Simulation summary

Compound; Space group; Theory; Remark; Mixing enthalpy with respect to P21/m Ba2HfSe4 and P21/m Sr2HfSe4 [meV atom⁻¹]
ordered Ba1.5Sr0.5HfSe4; Pm, monoclinic; MACE-MPA-0+D3(BJ) (machine-learned potential); doubtful: the cell and its end members may not have kept one structure; 0.853